Formula  Symmetry  Theory  Remark  Result
rubidium hafnium tantalum telluride Rb2HfTaTe6  Fm-3m  r2SCAN+rVV10  -  unit cell volume (40 atoms) 1371 Å³
KMg2Cd2P3  R-3m  HISS  -  unit cell volume (hexagonal axes, Z = 3) 570.1 Å³
intermetallic MoFeGa  I4mm  RPBE  doubtful  volume of the unit cell (6 atoms) 81.58 Å³
scandium iridium aluminum silicide Sc3IrAl3Si2  P-62m  PBE  -  volume of the unit cell 155.0 Å³; number of atoms in the cell 9; volume per atom 17.22 Å³
Ca3PClBr2  P4/mmm  HSE06  -  unit cell volume (Z = 1) 197.7 Å³
SrPd8Ga4  I4/mmm  r²SCAN  -  unit cell volume 418.1 Å³; number of atoms in the cell 26
CeNI  P4/nmm  vdW-DF2  -  conventional cell volume (Z = 2) 164.4 Å³
cesium copper magnesium sulfide CsCuMgS2  Cmme  r²SCAN  -  cell volume (20 atoms) 520.8 Å³
intermetallic NbRu2Fe  P4/mmm  r²SCAN  -  cell volume (4 atoms) 58.38 Å³; volume per atom 14.59 Å³
hafnium zirconium tin oxide HfZr2SnO8  I-42m  PET-OMat-S (machine-learned potential)  -  volume of the conventional unit cell (24 atoms) 278.1 Å³
CoMoIrRh  Pmmm  HSE06  -  unit cell volume (4 atoms) 52.45 Å³
CuAl2Ga3O8  R3m  MACE-MPA-0 (machine-learned potential)  -  volume of the conventional unit cell (hexagonal axes, 42 atoms) 431.4 Å³